Simulation summary

## ScAl2B6 in P6/mmm, hexagonal
r2SCAN results
bulk modulus: 199 GPa

## Sr2Zn5In in Cmcm, orthorhombic
r2SCAN results
elastic constant (C44): 19.6 GPa
elastic constant (C55): 30.5 GPa
elastic constant (C66): 21.7 GPa